* VZn3 (Pm-3m): DFT-r2SCAN volume of the conventional unit cell 54.02 Å³, number of atoms in the cell 4, volume per atom 13.51 Å³
* BaTiO (Cmcm): DFT-r2SCAN cell volume 1563 Å³, number of formula units Z 20
* Ba6La3Cu6Ta3O25 (Cmmm): r2SCAN+U cell volume V 1146 Å³, number of formula units Z 2
* Ti3Pb (Cmcm): EAM (force field) cell volume 354.3 Å³, number of atoms in the cell 16